{"compound": "GaPbTlF6", "space_group": "P3, trigonal", "method": "PET-MAD-S 1.6 (machine-learned potential)", "unit-cell volume [Å³]": 140.1, "number of atoms in the cell": 9}